First-principles data

When n-type carriers in AgCuHgSiSe₄ (I4̄) is calculated with HSE06 + spin-orbit coupling, the Seebeck coefficient at 600 K and a carrier concentration of 1e+18 cm⁻³ is -310 μV/K, the Seebeck coefficient at 600 K and a carrier concentration of 1e+19 cm⁻³ is -138 μV/K and the Seebeck coefficient at 600 K and a carrier concentration of 1e+20 cm⁻³ is -69 μV/K.